CoMnO3 (C2/m, monoclinic) | DFT (r2SCAN) | paramagnetic Curie temperature θp: -440 K
K2Ni(CO3)2 (R-3m) | r²SCAN+U | paramagnetic Curie temperature θp: -57 K
HfSnTi2 (P4/mmm, tetragonal) | DFT (r2SCAN) | paramagnetic Curie temperature θp: -127 K | spin-wave bandwidth: 186 meV | maximum magnon velocity v_max: 54 km s⁻¹
Ca2CuIrO6 (C2/m, monoclinic) | DFT (r2SCAN) | paramagnetic Curie temperature θp: -140 K
Al2FeHf3Zr3 (P-62m, hexagonal) | DFT (r2SCAN) | paramagnetic Curie temperature θp: 263 K
Ir3NbV2 (P4/mmm, tetragonal) | DFT (r2SCAN) | paramagnetic Curie temperature θp: 160 K
Ca2Fe2Si2C (C2/m) | DFT (r2SCAN) (remark: The state that began with all its spins parallel has lost its moments, and lies 14 meV per spin above this order in r2SCAN, which is far less than parallel spins do in the model. So its spins don't follow the model, and none of these values can be relied on) | paramagnetic Curie temperature θp: -578 K
CrF6Rb3 (Fm-3m, cubic) | r²SCAN+U | paramagnetic Curie temperature θp: -0.88 K
Sr4Ti3VO12 (I4/mmm) | r²SCAN+U | paramagnetic Curie temperature θp: -8.0 K
CsO8P2Ru (P-3, trigonal) | DFT (r2SCAN) | paramagnetic Curie temperature θp: -198 K
O14P4SrV2 (P-1, triclinic) | r²SCAN+U | paramagnetic Curie temperature θp: 8.0 K
Br2S2V (P-1, triclinic) | r²SCAN+rVV10 | paramagnetic Curie temperature θp: -441 K
Suzuki-type Cl8FeNa6 | r²SCAN+U | paramagnetic Curie temperature θp: -2.1 K
FeO4SnZn (P4122, tetragonal) | r²SCAN+U | paramagnetic Curie temperature θp: -33 K
O8Tc2V (C2/m, monoclinic) | DFT (r2SCAN) | paramagnetic Curie temperature θp: -733 K
Ag2AlF8Na (C2/m, monoclinic) | DFT (r2SCAN) | paramagnetic Curie temperature θp: -29 K
GaTi2V2 (C2/m, monoclinic) | DFT (r2SCAN) (remark: With all its spins parallel, the crystal lies 54 meV per spin above this order in r2SCAN, which is far less than in the model. So its spins don't follow the model, and none of these values can be relied on) | paramagnetic Curie temperature θp: -762 K
Ba2LaWO6 (P21/c) | r²SCAN+U | paramagnetic Curie temperature θp: 8.8 K
YCrC2 (P63/mmc) | DFT (r2SCAN) | paramagnetic Curie temperature θp: -385 K